{"formula": "bixbyite scandium oxide", "case": "W interstitial (W(i))", "xc": "DFT-HSE06", "remark": "further charges may be stable", "zero phonon line (hole capture at charge +2) [eV]": 2.97, "relaxation energy (hole capture at charge +2) [eV]": 0.82, "mean phonon energy (hole capture at charge +2) [meV]": 73, "lower bound on the Huang Rhys factor (hole capture at charge +2)": 11.3, "classical barrier to nonradiative capture (hole capture at charge +2) [eV]": 1.40, "emission peak if radiative (hole capture at charge +2) [eV]": 2.15}
{"formula": "Sr2TaN3", "sg": "Cmc21", "case": "C on N's site, site 4a at 0 0.39 0.13", "xc": "r²SCAN with HSE06 band edges", "zero phonon line (electron capture at charge 0) [eV]": 1.81, "relaxation energy (electron capture at charge 0) [eV]": 0.37, "mean phonon energy (electron capture at charge 0) [meV]": 66, "lower bound on the Huang Rhys factor (electron capture at charge 0)": 5.6, "classical barrier to nonradiative capture (electron capture at charge 0) [eV]": 1.39, "emission peak if radiative (electron capture at charge 0) [eV]": 1.43}
{"formula": "Y3Au3Bi4", "sg": "I-43d, #220", "case": "Fe-on-Y substitution (FeY)", "xc": "r²SCAN+rVV10 with HSE06 band edges", "zero phonon line (hole capture at charge -2) [eV]": 0.55}
{"formula": "InAl2Sb3", "sg": "Cc, #9", "case": "vacancy on the Sb sublattice (VSb), Wyck. 4a, frac. coords. 0.13 0.09 0.39", "xc": "r²SCAN+rVV10 with HSE06 band edges", "zero phonon line (electron capture at charge 0) [eV]": 1.17, "relaxation energy (electron capture at charge 0) [eV]": 0.28, "mean phonon energy (electron capture at charge 0) [meV]": 16, "classical barrier to nonradiative capture (electron capture at charge 0) [eV]": 0.72, "emission peak if radiative (electron capture at charge 0) [eV]": 0.90, "emission width at 300 K (electron capture at charge 0) [eV]": 0.29}
{"formula": "Ba3S4I2", "sg": "C2/c", "case": "Se on I's site", "xc": "r²SCAN+rVV10 with HSE06 band edges", "zero phonon line (electron capture at charge 0) [eV]": 2.40, "relaxation energy (electron capture at charge 0) [eV]": 0.57, "mean phonon energy (electron capture at charge 0) [meV]": 16, "lower bound on the Huang Rhys factor (electron capture at charge 0)": 36.5, "classical barrier to nonradiative capture (electron capture at charge 0) [eV]": 1.48, "emission peak if radiative (electron capture at charge 0) [eV]": 1.83}
{"formula": "o'-P2O5", "sg": "Pnma", "case": "O vacancy, site 8d at 0.13 0.0 0.29", "xc": "r²SCAN+rVV10 with HSE06 band edges", "zero phonon line (hole capture at charge -1) [eV]": 5.12, "relaxation energy (hole capture at charge -1) [eV]": 1.88, "mean phonon energy (hole capture at charge -1) [meV]": 70, "lower bound on the Huang Rhys factor (hole capture at charge -1)": 26.7, "classical barrier to nonradiative capture (hole capture at charge -1) [eV]": 1.40, "emission peak if radiative (hole capture at charge -1) [eV]": 3.24}
{"formula": "TmAcWO6", "sg": "P312, #149", "case": "Mg-on-Tm substitution (MgTm)", "xc": "r²SCAN with HSE06 band edges", "zero phonon line (electron capture at charge 0) [eV]": 3.44, "relaxation energy (electron capture at charge 0) [eV]": 1.64, "mean phonon energy (electron capture at charge 0) [meV]": 42, "lower bound on the Huang Rhys factor (electron capture at charge 0)": 38.9, "classical barrier to nonradiative capture (electron capture at charge 0) [eV]": 0.50, "emission peak if radiative (electron capture at charge 0) [eV]": 1.80}
{"formula": "LuBiO3", "sg": "Pnma, #62", "case": "vacancy on the O sublattice (VO), Wyckoff 8d, x = 0.18, y = 0.56, z = 0.67", "xc": "r²SCAN with HSE06 band edges", "remark": "further charges may be stable", "zero phonon line (hole capture at charge 0) [eV]": 2.00, "relaxation energy (hole capture at charge 0) [eV]": 0.72, "mean phonon energy (hole capture at charge 0) [meV]": 41, "lower bound on the Huang Rhys factor (hole capture at charge 0)": 17.5, "classical barrier to nonradiative capture (hole capture at charge 0) [eV]": 0.56, "emission peak if radiative (hole capture at charge 0) [eV]": 1.27}
{"formula": "CaTa2O(P4O13)(P2O7)", "sg": "C2/m, #12", "case": "Gd-on-Ca substitution (GdCa)", "xc": "r²SCAN with HSE06 band edges", "remark": "further charges may be stable", "zero phonon line (hole capture at charge 0) [eV]": 3.83, "relaxation energy (hole capture at charge 0) [eV]": 0.85, "mean phonon energy (hole capture at charge 0) [meV]": 123, "lower bound on the Huang Rhys factor (hole capture at charge 0)": 6.9, "classical barrier to nonradiative capture (hole capture at charge 0) [eV]": 2.61, "emission peak if radiative (hole capture at charge 0) [eV]": 2.98}
{"formula": "SbP5O14", "sg": "Pnma, #62", "case": "N-on-O substitution (NO), Wyckoff 8d, x = 0.12, y = 0.5, z = 0.68", "xc": "r²SCAN with HSE06 band edges", "remark": "further charges may be stable", "zero phonon line (electron capture at charge 0) [eV]": 5.15, "relaxation energy (electron capture at charge 0) [eV]": 1.54, "mean phonon energy (electron capture at charge 0) [meV]": 87, "lower bound on the Huang Rhys factor (electron capture at charge 0)": 17.7, "classical barrier to nonradiative capture (electron capture at charge 0) [eV]": 2.12, "emission peak if radiative (electron capture at charge 0) [eV]": 3.61}
{"formula": "CuAlTeSe", "sg": "Cc", "case": "Se vacancy", "xc": "r²SCAN with HSE06 band edges", "zero phonon line (hole capture at charge -1) [eV]": 1.18, "relaxation energy (hole capture at charge -1) [eV]": 0.16, "mean phonon energy (hole capture at charge -1) [meV]": 25, "lower bound on the Huang Rhys factor (hole capture at charge -1)": 6.3, "classical barrier to nonradiative capture (hole capture at charge -1) [eV]": 1.67, "emission peak if radiative (hole capture at charge -1) [eV]": 1.02}
{"formula": "HP3-silicon disulfide", "case": "Al-on-Si substitution (AlSi)", "xc": "r²SCAN with HSE06 band edges", "remark": "further charges may be stable", "zero phonon line (electron capture at charge 0) [eV]": 3.26, "relaxation energy (electron capture at charge 0) [eV]": 0.47, "mean phonon energy (electron capture at charge 0) [meV]": 46, "lower bound on the Huang Rhys factor (electron capture at charge 0)": 10.2, "classical barrier to nonradiative capture (electron capture at charge 0) [eV]": 4.15, "emission peak if radiative (electron capture at charge 0) [eV]": 2.79}
{"formula": "Ba2Si5N8", "sg": "Pmn2_1, #31", "case": "K-on-Ba substitution (KBa), Wyck. 2a, frac. coords. 0 0.14 0.37", "xc": "r²SCAN with HSE06 band edges", "remark": "further charges may be stable", "zero phonon line (electron capture at charge 0) [eV]": 3.25, "relaxation energy (electron capture at charge 0) [eV]": 0.85, "mean phonon energy (electron capture at charge 0) [meV]": 74, "lower bound on the Huang Rhys factor (electron capture at charge 0)": 11.4, "classical barrier to nonradiative capture (electron capture at charge 0) [eV]": 1.71, "emission peak if radiative (electron capture at charge 0) [eV]": 2.40}
{"formula": "Ba2GeAs2", "sg": "P2_1/c, #14", "case": "H interstitial (H(i))", "xc": "r²SCAN+rVV10 with HSE06 band edges", "zero phonon line (electron capture at charge +1) [eV]": 0.54, "relaxation energy (electron capture at charge +1) [eV]": 0.47}
{"formula": "ferroelectric orthorhombic hafnium oxide", "case": "B-on-O substitution (BO), Wyck. 4a, frac. coords. 0.13 0.43 0.36", "xc": "r²SCAN with HSE06 band edges", "remark": "further charges may be stable", "zero phonon line (hole capture at charge +2) [eV]": 3.61, "relaxation energy (hole capture at charge +2) [eV]": 1.25, "emission peak if radiative (hole capture at charge +2) [eV]": 2.36, "emission width at 300 K (hole capture at charge +2) [eV]": 0.76}
{"formula": "CaIn2P2", "sg": "P63/mmc", "case": "O on P's site", "xc": "r²SCAN with HSE06 band edges", "zero phonon line (hole capture at charge -2) [eV]": 0.77, "relaxation energy (hole capture at charge -2) [eV]": 0.29, "mean phonon energy (hole capture at charge -2) [meV]": 25, "lower bound on the Huang Rhys factor (hole capture at charge -2)": 11.7, "classical barrier to nonradiative capture (hole capture at charge -2) [eV]": 0.20, "emission peak if radiative (hole capture at charge -2) [eV]": 0.48}
{"formula": "Sr3CaO4", "sg": "Cmmm", "case": "Li on Sr's site, site 2a at 0 0 0", "xc": "r²SCAN with HSE06 band edges", "remark": "further charges may be stable", "zero phonon line (electron capture at charge 0) [eV]": 3.98, "relaxation energy (electron capture at charge 0) [eV]": 0.87, "mean phonon energy (electron capture at charge 0) [meV]": 42, "lower bound on the Huang Rhys factor (electron capture at charge 0)": 20.6, "classical barrier to nonradiative capture (electron capture at charge 0) [eV]": 2.76, "emission peak if radiative (electron capture at charge 0) [eV]": 3.11}
{"formula": "In6MoO12", "sg": "R-3", "case": "Mn on In's site", "xc": "r²SCAN with HSE06 band edges", "remark": "further charges may be stable", "zero phonon line (hole capture at charge 0) [eV]": 2.15, "relaxation energy (hole capture at charge 0) [eV]": 1.11, "mean phonon energy (hole capture at charge 0) [meV]": 50, "lower bound on the Huang Rhys factor (hole capture at charge 0)": 22.3, "classical barrier to nonradiative capture (hole capture at charge 0) [eV]": 0.25, "emission peak if radiative (hole capture at charge 0) [eV]": 1.04}
{"formula": "trirutile lithium hexafluorogermanate", "case": "H interstitial (H(i))", "xc": "r²SCAN with HSE06 band edges", "zero phonon line (hole capture at charge -1) [eV]": 6.17, "relaxation energy (hole capture at charge -1) [eV]": 3.45, "emission peak if radiative (hole capture at charge -1) [eV]": 2.72, "emission width at 300 K (hole capture at charge -1) [eV]": 1.23}
{"formula": "hafnium tetraiodide", "sg": "C2/c, #15", "case": "Sc-on-Hf substitution (ScHf)", "xc": "r²SCAN+rVV10 with HSE06 band edges", "remark": "further charges may be stable", "zero phonon line (electron capture at charge 0) [eV]": 1.68, "relaxation energy (electron capture at charge 0) [eV]": 0.75, "mean phonon energy (electron capture at charge 0) [meV]": 16, "lower bound on the Huang Rhys factor (electron capture at charge 0)": 48.3, "classical barrier to nonradiative capture (electron capture at charge 0) [eV]": 0.29, "emission peak if radiative (electron capture at charge 0) [eV]": 0.93}
{"formula": "A-type yttrium oxide", "case": "N-on-O substitution (NO), Wyck. 1a, frac. coords. 0 0 0", "xc": "r²SCAN with HSE06 band edges", "zero phonon line (electron capture at charge 0) [eV]": 3.68}
{"formula": "Al2MoO6", "sg": "P4_2/mnm, #136", "case": "vacancy on the Al sublattice (VAl)", "xc": "r²SCAN with HSE06 band edges", "zero phonon line (hole capture at charge 0) [eV]": 1.16, "classical barrier to nonradiative capture (hole capture at charge 0) [eV]": 0.00}
{"formula": "Ag2HfF6", "sg": "P-62m, #189", "case": "O-on-F substitution (OF), 3f site at (0.23, 0, 0)", "xc": "r²SCAN with HSE06 band edges", "remark": "further charges may be stable", "zero phonon line (electron capture at charge 0) [eV]": 2.36, "relaxation energy (electron capture at charge 0) [eV]": 1.22, "mean phonon energy (electron capture at charge 0) [meV]": 44, "lower bound on the Huang Rhys factor (electron capture at charge 0)": 27.7, "emission peak if radiative (electron capture at charge 0) [eV]": 1.14}
{"formula": "AgCuAl2Te4", "sg": "I-42m, #121", "case": "Si-on-Al substitution (SiAl)", "xc": "r²SCAN+rVV10 with HSE06 band edges", "zero phonon line (hole capture at charge 0) [eV]": 0.90, "relaxation energy (hole capture at charge 0) [eV]": 0.22, "mean phonon energy (hole capture at charge 0) [meV]": 23, "lower bound on the Huang Rhys factor (hole capture at charge 0)": 9.5, "classical barrier to nonradiative capture (hole capture at charge 0) [eV]": 0.54, "emission peak if radiative (hole capture at charge 0) [eV]": 0.68}